Simulation summary

Calculations on Ti4Co2AgIn4 (space group P2/m) with PBEsol+DMFT yield an electronic heat capacity coefficient γ of 22.35 mJ/(mol K²). Calculations on LiVPtZn (space group F-43m) (on the lattice of LiNbPtZn) with PBEsol+DMFT yield an electronic heat capacity coefficient γ of 0.520 mJ/(mol K²).